First-principles data

1. Pm-3m RuAl(110) on Cmc21 Si2N2O(110): r²SCAN+rVV10 (remark: this method failed a lab check: work of separation) work of separation (WoS) 2.19 J/m2
2. monoclinic InNbO4(010) grown on tetragonal CuInSe2(101): r²SCAN+rVV10 work of separation (WoS) 0.655 J/m2, shortest interatomic distance across the interface 2.12 angstrom, interface dipole -0.412 eV
3. trigonal Sb2Te(0001) grown on rhombohedral InGaZnO4(11-20): r²SCAN+rVV10 (remark: this method failed a lab check: work of separation) work of separation (WoS) 0.52 J/m2
4. hexagonal MgB2(10-10) grown on monoclinic CuNbO3(110): r²SCAN+rVV10 (remark: this method failed a lab check: work of separation) work of separation (WoS) 2.70 J/m2
5. C49 ZrSi2(001) grown on tetragonal CdZnTe2(100) [zincblende (110)]: r²SCAN+rVV10 (remark: this method failed a lab check: work of separation) work of separation (WoS) 0.77 J/m2
6. hexagonal NiAs(10-10) grown on rhombohedral Bi2Se3(0001): r²SCAN+rVV10 (remark: this method failed a lab check: work of separation) work of separation (WoS) 0.36 J/m2
7. fcc Cu(111) grown on fcc Co(111): r²SCAN+rVV10 work of separation (WoS) 4.19 J/m2, shortest interatomic distance across the interface 2.53 angstrom, contact potential across the interface -0.190 eV
8. cubic Co2MnGa(100) grown on cubic BaZrO3(100): r²SCAN+rVV10 (remark: this method failed a lab check: work of separation) work of separation (WoS) 3.01 J/m2
9. hexagonal AlN(0001)A grown on hexagonal WS2(0001): r²SCAN+rVV10 work of separation (WoS) 0.73 J/m2, shortest interatomic distance across the interface 2.57 angstrom, interface dipole 0.24 eV
10. cubic GeTe(100) grown on tetragonal BiOI(001): r²SCAN+rVV10 work of separation (WoS) 0.38 J/m2, shortest interatomic distance across the interface 3.53 angstrom
11. I4/mmm In(001) on I4/mcm Zr2Si(001): r²SCAN+rVV10 work of separation (WoS) 2.55 J/m2, shortest interatomic distance across the interface 3.01 angstrom, contact potential across the interface -0.0455 eV
12. tetragonal MnF2(110) grown on tetragonal ZnF2(110): r²SCAN+rVV10 work of separation (WoS) 1.43 J/m2, shortest interatomic distance across the interface 2.00 angstrom, interface dipole -0.0669 eV